DFT results

r2SCAN run on CoPdSr in P4/nmm, no. 129 finished: cell volume = 135.1 Å³, number of atoms in the cell = 6, volume per atom = 22.51 Å³
PBE run on AlAs₂B in P3m1, no. 156 finished: unit cell volume = 74.58 Å³, number of atoms in the cell = 4
LDA run on HfPt₇ in Fm-3m, no. 225 finished: volume of the conventional unit cell (Z = 4) = 483.6 Å³, volume per atom = 15.11 Å³
PET-MAD-S 1.6 (machine-learned potential) run on Ge₂Sn in Cm, no. 8 finished: unit-cell volume (24 atoms) = 649.2 Å³, volume per atom = 27.05 Å³
PBE run on Li₆OS₂ in P-3m1, no. 164 finished: volume of the conventional unit cell = 117.4 Å³, number of formula units Z = 1
PBEsol run on ZrSi2N4 in R3m finished: cell volume V (hexagonal axes, Z = 6) = 435.9 Å³, volume per atom = 10.38 Å³
r2SCAN run on CoAuS2 in R-3m finished: unit cell volume (hexagonal axes, Z = 3) = 202.2 Å³
PBEsol run on tetragonal H₂Ti finished: unit cell volume = 41.75 Å³, number of formula units Z = 2
PBE run on Si2SnGe in Pmm2 finished: unit cell volume (4 atoms) = 98.96 Å³
MACE-MPA-0 (machine-learned potential) run on ZrTaTi6 in Amm2 finished: volume of the unit cell (16 atoms) = 287.6 Å³
HSE06 run on B₂₁N₅O₂₄ in R32, no. 155 finished: conventional cell volume (hexagonal axes, Z = 3) = 2746 Å³
r2SCAN+rVV10 run on O₅SeTi in Cc, no. 9 finished: cell volume (Z = 8) = 719.6 Å³
r2SCAN run on Fe₂Hf₂Zn in Immm, no. 71 finished: unit-cell volume (10 atoms) = 160.1 Å³
optB88-vdW run on AgAuBr₃Cl₂Cs₃ in I4mm, no. 107 finished: volume of the conventional unit cell (Z = 2) = 743.1 Å³, volume per atom = 37.15 Å³
r2SCAN run on BLi₉N₄ in C2/c, no. 15 finished: unit cell volume (56 atoms) = 542.1 Å³
r2SCAN run on ordered BaI₀.₂₅Cl₁.₇₅ in Pm, no. 6 finished: volume of the unit cell = 373.1 Å³, number of atoms in the cell = 12
PBE run on Fe₂MnO₆Zn in R3, no. 146 finished: volume of the conventional unit cell (hexagonal axes, 30 atoms) = 301.2 Å³
r2SCAN+rVV10 run on AuCr₂Se₄ in Fd-3m, no. 227 finished: conventional cell volume (56 atoms) = 1184 Å³
SevenNet-0+D3(BJ) (machine-learned potential) run on Ba₃O₃S₂Si in R3m, no. 160 finished: volume of the unit cell (hexagonal axes) = 625.7 Å³, number of formula units Z = 3
r2SCAN+D3 run on MAX-phase CGeTi₂ finished: unit cell volume = 104.6 Å³, number of atoms in the cell = 8
r2SCAN+rVV10 run on F₁₁PSi₂ in Cm, no. 8 finished: volume of the unit cell (Z = 2) = 430.9 Å³, volume per atom = 15.39 Å³
r2SCAN+rVV10 run on RaS₂Zn in Cmcm, no. 63 finished: unit cell volume (16 atoms) = 410.2 Å³
r2SCAN run on B₂LuRh₃ in P6/mmm, no. 191 finished: unit cell volume (Z = 1) = 77.18 Å³
optB88-vdW run on SiSe2 in P-3m1 finished: conventional cell volume = 67.23 Å³, number of formula units Z = 1, volume per atom = 22.41 Å³
PBE run on PtGeS in P213 finished: unit cell volume = 209.9 Å³, number of atoms in the cell = 12
r2SCAN run on PdSn in P213 finished: volume of the conventional unit cell (Z = 4) = 149.8 Å³
r2SCAN+rVV10 run on Br₁₈Cs₆Mg₅Ru in P-31m, no. 162 finished: volume of the conventional unit cell = 940.8 Å³, number of formula units Z = 1
rMS-RPBEl run on Ir₃Mo in P6₃/mmc, no. 194 finished: unit cell volume (Z = 2) = 113.7 Å³
r2SCAN+U run on Ca₃Co₄GeO₃₂P₈Sr₄ in P1, no. 1 finished: volume of the unit cell (52 atoms) = 651.6 Å³
optB88-vdW run on B₃Mo in R-3m, no. 166 finished: cell volume (hexagonal axes, 24 atoms) = 222.3 Å³
r2SCAN run on H₆Mg₃Mo in R-3, no. 148 finished: unit-cell volume (hexagonal axes, 60 atoms) = 568.8 Å³
r2SCAN run on Al₆AsNP₄ in P3m1, no. 156 finished: unit cell volume = 228.7 Å³, number of formula units Z = 1